Calculations on CeCsSeS (#187) with r²SCAN+rVV10 yield a spin splitting between the valence band edges of 1.77 eV and an opposite-spin conduction band edge above the CBM of 0.14 eV.
With r²SCAN+rVV10, we obtain for YbTl₂LiCl₆ (#14) a spin splitting between the valence band edges of 0.02 eV and an opposite-spin conduction band edge above the CBM of 4.40 eV.
With r2SCAN meta-GGA, we obtain for InGdF₆ (#225) a spin splitting between the valence band edges of 0.63 eV and an opposite-spin conduction band edge above the CBM of 0.12 eV.
With r2SCAN meta-GGA, we obtain for VBa₃O₆ (#36) a spin splitting between the valence band edges of 0.46 eV and an opposite-spin conduction band edge above the CBM of 2.74 eV.